PET-OMAD-S (machine-learned potential) run on monoclinic Sr2Ca2Mg2P2BiSb (Cm) finished: wavenumber of the lowest-lying optical phonon at the Brillouin zone centre (negative if imaginary) = 46.07 cm⁻¹